{"formula": "Pt2Sn3", "sg": "P63/mmc", "xc": "r²SCAN", "S_vib(50 K) [J/(mol K)]": 34.0, "S_vib(100 K) [J/(mol K)]": 89.5, "S_vib(200 K) [J/(mol K)]": 165.0, "S_vib(298 K) [J/(mol K)]": 213.0, "S_vib(600 K) [J/(mol K)]": 298.5, "S_vib(1000 K) [J/(mol K)]": 362.0}
{"formula": "TlSc3(BO3)4", "sg": "R32", "xc": "r²SCAN", "S_vib(50 K) [J/(mol K)]": 20, "S_vib(100 K) [J/(mol K)]": 74, "S_vib(200 K) [J/(mol K)]": 200, "S_vib(298 K) [J/(mol K)]": 314, "S_vib(600 K) [J/(mol K)]": 576, "S_vib(1000 K) [J/(mol K)]": 804}
{"formula": "NaCrSi2O6", "sg": "C2/c", "xc": "r2SCAN+U", "S_vib(50 K) [J/(mol K)]": 4, "S_vib(100 K) [J/(mol K)]": 25, "S_vib(200 K) [J/(mol K)]": 85, "S_vib(298 K) [J/(mol K)]": 142, "S_vib(600 K) [J/(mol K)]": 277, "S_vib(1000 K) [J/(mol K)]": 393}
{"formula": "sulvanite-type TaCu₃Se₄", "xc": "r²SCAN", "S_vib(50 K) [J/(mol K)]": 39.2, "S_vib(100 K) [J/(mol K)]": 109.6, "S_vib(200 K) [J/(mol K)]": 220.0, "S_vib(298 K) [J/(mol K)]": 293.6, "S_vib(600 K) [J/(mol K)]": 429.6, "S_vib(1000 K) [J/(mol K)]": 530.4}
{"formula": "Y₂Sr₃Ge₃O₁₂", "sg": "Ia3̄d", "xc": "r²SCAN", "S_vib(50 K) [J/(mol K)]": 24, "S_vib(100 K) [J/(mol K)]": 100, "S_vib(200 K) [J/(mol K)]": 266, "S_vib(298 K) [J/(mol K)]": 406, "S_vib(600 K) [J/(mol K)]": 708, "S_vib(1000 K) [J/(mol K)]": 952}
{"formula": "BiBaO₂Cl", "sg": "Cmcm", "xc": "r²SCAN", "S_vib(50 K) [J/(mol K)]": 23.5, "S_vib(100 K) [J/(mol K)]": 62.0, "S_vib(200 K) [J/(mol K)]": 120.5, "S_vib(298 K) [J/(mol K)]": 162.5, "S_vib(600 K) [J/(mol K)]": 243.5, "S_vib(1000 K) [J/(mol K)]": 306.0}
{"formula": "Ho(SeO3)Cl", "sg": "Pnma", "xc": "r²SCAN", "S_vib(50 K) [J/(mol K)]": 19.2, "S_vib(100 K) [J/(mol K)]": 54.6, "S_vib(200 K) [J/(mol K)]": 115.2, "S_vib(298 K) [J/(mol K)]": 159.6, "S_vib(600 K) [J/(mol K)]": 251.4, "S_vib(1000 K) [J/(mol K)]": 324.6}
{"formula": "Y₃Sb₅O₁₂", "sg": "I4̄3m", "xc": "r²SCAN", "S_vib(50 K) [J/(mol K)]": 38, "S_vib(100 K) [J/(mol K)]": 130, "S_vib(200 K) [J/(mol K)]": 312, "S_vib(298 K) [J/(mol K)]": 458, "S_vib(600 K) [J/(mol K)]": 766, "S_vib(1000 K) [J/(mol K)]": 1012}